Computed values

| Formula | Symmetry | Case | Functional | Np isomer shift relative to NpAl2 [mm/s] |
|---|---|---|---|---|
| Cs2Mg3NpF12 | R-3m | 237Np Mössbauer effect | r²SCAN | -5 |
| La2CrNpS6 | P21/c | 237Np Mössbauer effect | r²SCAN | 14 |
| Np2OF8 | Immm | 237Np Mössbauer effect | r²SCAN+rVV10 | -35 |